Computed values

Within r2SCAN+SOC, cubic YNp<sub>3</sub>H<sub>8</sub> (yttrium neptunium hydride) [Pm-3m, No. 221] (remark: another spin order may be lower) is found to have a total magnetic moment of 11.30 μB/formula unit.
rhombohedral Li<sub>3</sub>Cr<sub>4</sub>O<sub>8</sub> (lithium chromium oxide) [R-3m, No. 166] was studied in r2SCAN+U, where its total magnetic moment equals 0.00 μB/formula unit.